Computed values

formula & symmetry & functional & volume [Å^3/atom] \\
\hline
TiPd₉Sn₂ & P4/mmm & DFT-r2SCAN & 15.6 \\
NaCrP₂O₇ & P2₁/c & r2SCAN+U & 11.4 \\